Simulation summary

| Formula | Symmetry | Case | Functional | Remark | Work function [eV] |
|---|---|---|---|---|---|
| Nd$_5$Ga$_3$ (110) | I4/mcm | half a plane of Ga termination above Nd$_4$Ga$_2$ | r²SCAN | - | 3.35 |
| Pr$_2$Ni$_5$B$_4$ (001) | C2/m | half a plane of Ni termination above Pr | r²SCAN | - | 2.63 |
| La$_4$Ni$_2$Zn$_3$ (001) | P2/m | Zn termination above Zn | r²SCAN | - | 3.90 |
| PtGa | P63/mmc | (10-10) surface | r²SCAN | - | 4.48 |
| Sr$_2$BiF$_2$ (101) | I4/mmm | film thickness 15.5 Å | SOGGA | doubtful | 2.08 |
| Ru2Ir2CuAl3 | R-3m | (11-20) surface, 8.4 Å film | HSE | - | 4.91 |
| Ba2Cu3O5 | Cmmm | (100) surface, 5.9 Å film | LDA | - | 3.68 |
| MoNi$_2$ (001) | I4/mmm | film thickness 16.1 Å | GGA-PBEsol | - | 4.35 |
| Ge$_3$C (100) | Imm2 | film thickness 9.3 Å | HSE | - | 4.79 |
| YRhZn | - | (10$\bar{1}$0)-oriented film, film thickness ~12 Å, plane indexed on the ordered lattice, Ir replacing the outermost Rh atoms | BEEF-vdW | - | 3.32 |
| Sr$_3$Zn$_2$As$_4$ (11$\bar{2}$) | C2/m | - | r²SCAN | - | 3.86 |
| CoNiSi4 | R-3m | (01-12) surface, no spin | GGA-PBEsol | - | 4.88 |